At the a learned potential, on slabs that it relaxed and DFT didn't level, Zr2ScAs (P4_2/n, tetragonal) shows a mean surface energy of the equilibrium shape, from slabs that a learned potential relaxed and DFT didn't of 1.80 J/m², a share of the equilibrium shape on its main form of face, from slabs that a learned potential relaxed and DFT didn't of 21 %, a flatness of the equilibrium shape, from slabs that a learned potential relaxed and DFT didn't of 1, an elongation of the equilibrium shape, from slabs that a learned potential relaxed and DFT didn't of 1.06 and a sphericity of the equilibrium shape, from slabs that a learned potential relaxed and DFT didn't of 0.98.
At the a learned potential, on slabs that it relaxed and DFT didn't level, TaHfBa2KO7 (P4/mmm, tetragonal) shows a mean surface energy of the equilibrium shape, from slabs that a learned potential relaxed and DFT didn't of 0.76 J/m², a share of the equilibrium shape on its main form of face, from slabs that a learned potential relaxed and DFT didn't of 56 %, a flatness of the equilibrium shape, from slabs that a learned potential relaxed and DFT didn't of 2.53, an elongation of the equilibrium shape, from slabs that a learned potential relaxed and DFT didn't of 1 and a sphericity of the equilibrium shape, from slabs that a learned potential relaxed and DFT didn't of 0.77.